Calculated properties

amorphous Ge23Sb23Se54 by r2SCAN+rVV10 (remark: a learned potential made the glass) → mean Born effective charge of germanium 2.21 e, mean Born effective charge of antimony 2.24 e, mean Born effective charge of selenium -1.89 e
amorphous Sn–In–Zn–O (22.5 at.% Sn, 9.5 at.% In, 4.4 at.% Zn and 63.6 at.% O) by r2SCAN+rVV10 (remark: a learned potential made the glass) → mean Born effective charge of indium 3.38 e, mean Born effective charge of oxygen -2.09 e, mean Born effective charge of tin 4.04 e, mean Born effective charge of zinc 2.22 e